Simulation summary

Compound, Symmetry, Case, Functional, Remark, Result, experiment
MnSc3Te2Zr3, "P-62m, no. 189", -, r2SCAN, -, volume 21.7 Å³ per atom, -
Pb2MnUO6, C2/m, -, r2SCAN+U, -, formation energy -2.23 eV per atom, -
CrGaIr2, "I4/mmm, no. 139", -, r2SCAN, -, mean Bader charge (Ir) -0.91 e; mean Bader charge (Cr) 1.10 e; mean Bader charge (Ga) 0.73 e, -
Hg5Te4Se, R3m, -, HSE06, -, theoretical band gap 0.00 eV, -
Ge5Te6, "C2/m, no. 12", -, r2SCAN+rVV10, -, states at Fermi level with spin-orbit coupling 0.50 per eV per atom, -
AuBiC2Sc4, "P-6m2, no. 187", -, r2SCAN, "metallic, and in good metals electrons carry most of the heat", bulk over shear modulus 1.96; longitudinal sound speed 4.93 km/s; transverse sound speed 2.72 km/s; mean sound speed 3.03 km/s; Debye temperature 345 K; minimum lattice thermal conductivity 0.85 W/(m K), -
NpTe6Tl3Y2, "C2/m, no. 12", -, r2SCAN+rVV10, -, energy above hull 2 meV/atom; cohesive energy 4.14 eV/atom; density 7.16 g/cm³; formation energy with spin-orbit coupling -1.111 eV/atom, -
F8KLi2Sn, "P-1, no. 2", -, r2SCAN shifted to the HSE06 gap, -, refractive index at 589 nm (at 25° from b) 1.37; refractive index at 589 nm (at 33° from c) 1.38; refractive index at 589 nm (at 34° from a) 1.53, -
B3Nb2V2, "C2/m, no. 12", -, HSE06, without LO-TO splitting, highest zone-center phonon frequency 711 cm⁻¹, -
NiPt3, Imm2, -, r2SCAN, -, bulk modulus 237 GPa, -
AmCsI3, "Cmcm, no. 63", -, r2SCAN+rVV10, -, effective density of valence states at 300 K 3.1e+20 per cm³; distance to the next valence band of its spin 0.00 eV; distance to the valence top of the other spin 2.76 eV, -
C16H13FN2O2, "P-1, no. 2", -, r2SCAN+SOC, -, valence spin splitting 0.00 meV; valence spin splitting coefficient α 0.00 eV Å; conduction spin splitting 0.00 meV; conduction spin splitting coefficient α 0.00 eV Å, -
PdAg4Au3, C2/m, -, r2SCAN, -, interband ε2 (3 eV) 6.5; interband ε2 (5 eV) 4.4, -
LaInHgTe3, Cmcm, -, r2SCAN, -, hole mass (harmonic mean over directions) 0.328 m_e, -
Ga4IrLa2Rh, "Amm2, no. 38", -, r2SCAN, elastically unstable, elastic constant (C11) 94.7 GPa; elastic constant (C12) 106 GPa; elastic constant (C13) 67.0 GPa; elastic constant (C22) 163 GPa; elastic constant (C23) 72.9 GPa; elastic constant (C33) 88.0 GPa, -
CN4Zr2, "P-3m1, no. 164", -, r2SCAN, -, density 4.73 g/cm³; energy above competing phases -75 meV/atom; cohesive energy 6.73 eV/atom, -
RbIO3, R3m, -, r2SCAN, signs depend on the cell's orientation, Pockels coefficient (r33) -6.11 pm/V; Pockels coefficient (r51) -4.87 pm/V; Pockels coefficient (r13) -4.00 pm/V; Pockels coefficient (r22) 2.97 pm/V, -
BrIKRb, "P4/mmm, no. 123", "(1 1 0) surface, 10.4-Å-thick slab", PBEsol, -, surface energy 0.10 J/m², -
SbSe4SiTl, "P21/m, no. 11", -, r2SCAN+rVV10, -, mean Bader basin volume (Tl) 30.9 Å³; mean Bader basin volume (Sb) 23.0 Å³; mean Bader basin volume (Si) 7.8 Å³; mean Bader basin volume (Se) 33.0 Å³, -
zircon-type ZrSiO4, -, fluorine–phosphorus complex (F_{O}–P_{Si}), HSE06, -, metastable transition level above valence band (-2/-3) 6.35 eV; metastable transition level below conduction band (-2/-3) 0.11 eV, -
tetragonal silver indium sulfide, -, -, HSE06, -, formation energy -0.56 eV per atom, -
Cmcm YGe3(010) on Fm-3m TaN(100), -, -, r2SCAN+rVV10, -, shortest distance across 2.66 Å; contact potential 1.90 eV, -
As4BaSr, "Pm, no. 6", -, r2SCAN+rVV10, -, "rms displacement at 298 K (Ba, a) 0.106 Å; rms displacement at 298 K (Ba, b) 0.091 Å; rms displacement at 298 K (Ba, c) 0.109 Å; rms displacement at 298 K (Sr, a) 0.104 Å; rms displacement at 298 K (Sr, b) 0.094 Å; rms displacement at 298 K (Sr, c) 0.110 Å", -
CaV2O6 (calcium metavanadate), "P-31m, no. 162", -, TM, -, formation energy -2.57 eV per atom, CaV2O6 (C2/m): formation enthalpy = -2.683 eV/atom (298 K)